Simulation summary

Cd1 Na2 O4 Pt1 (#10) / r²SCAN / unit cell volume: 96.08 Å³ / number of atoms in the cell: 8